RbTbSe2(10-14) with a PrHg(110) overlayer
functional: r2SCAN+rVV10
shortest interatomic distance across the interface: 3.06 Å
interfacial dipole energy: 0.64 eV

monoclinic MnCo2Se4 (space group C2/m), temperature: 600 K
functional: r2SCAN
remark: metallic, and in good metals electrons carry most of the heat; the lattice part leaves out scattering by electrons, so may be too high
lattice thermal conductivity κ_L in the a direction: 1.4 W m⁻¹ K⁻¹
κ_L along b: 2.9 W m⁻¹ K⁻¹
lattice part of the thermal conductivity along c: 2.1 W m⁻¹ K⁻¹

orthorhombic AgPt2Ra2 (space group Immm)
functional: PBEsol
incompressibility: 66 GPa

tetragonal MgNaRbTe2 (space group I-4m2)
functional: r2SCAN+rVV10
in-plane (ab) hole effective mass: 1.8 m_e
c-axis hole effective mass: 0.45 m_e

monoclinic InIr2Ca2Ge3 (space group Cm)
functional: r2SCAN
Ca-3d N(E_F) per eV per Ca atom: 0.27
Ir-5d N(E_F) per eV per Ir atom: 0.41
In-5s N(E_F) per eV per In atom: 0.042
In-5p N(E_F) per eV per In atom: 0.31
Ge-4s N(E_F) per eV per Ge atom: 0.038
Ge-4p N(E_F) per eV per Ge atom: 0.30

monoclinic SnCdAg2SeS3 (space group Cm)
functional: r2SCAN+rVV10
CBM effective mass: 0.12 m_e

La2Cr2Ge2N (space group C2/m)
functional: r2SCAN
closest Cr–N contact distance: 1.98 Å
closest Cr–Ge contact distance: 2.56 Å
closest La–N contact distance: 2.66 Å

hexagonal SiSn (space group P63mc)
functional: MACE-MPA-0 (machine-learned potential)
E − E(P3m1): 0.65 meV/atom

Y4TeSe2S (space group P2/m)
functional: r2SCAN
C46: 28.6 GPa

Mn2Nb2O7 (space group C2/m)
functional: r2SCAN+U
magnetization M: 0.0 μB per atom

triclinic C16H16CuN2O10 (space group P-1)
functional: r2SCAN+rVV10
m_h* at 22° from [1−10]: 9.9 m_e

Sc4MgSb5 (space group Immm)
functional: r2SCAN+rVV10
closest Sc–Sb contact distance: 2.91 Å
closest Mg–Sb contact distance: 2.93 Å

Ti2Rh9Zn (space group P4/mmm)
functional: r2SCAN
titanium 3d occupation number per atom: 2.7
occupied Ti 3d band center relative to the Fermi level: -2.45 eV
rhodium 4d occupation number per atom: 8.3
occupied Rh 4d band center relative to the Fermi level: -2.78 eV
zinc 3d occupation number per atom: 10
occupied Zn 3d band center relative to the Fermi level: -7.06 eV

orthorhombic PdNa3H4 (space group Pmn21)
functional: r2SCAN
real relative permittivity (n² − k²) at 633 nm: -0.87
imaginary permittivity ε″ at 633 nm: 4.5

monoclinic Nb2CrHfC4 (space group C2/m)
functional: MACE-MPA-0 (machine-learned potential)
lowest optical phonon frequency at Γ (imaginary shown as negative): -65.35 cm-1

cubic Be4TeO7 (space group F-43m)
functional: HSE06
high-frequency relative permittivity: 3.07
index of refraction (n): 1.75
birefringence: 0.000
optical reflectivity at photon energies below E_g: 0.075
electronic contribution to the polarizability: 10.6 Å³ per formula unit